{"compound": "Mn2NiSe4 homobilayer", "method": "r²SCAN+rVV10", "shear stiffness [GPa/nm]": 17.5, "vertical gap between the layers' outermost atomic centres [Å]": 2.691}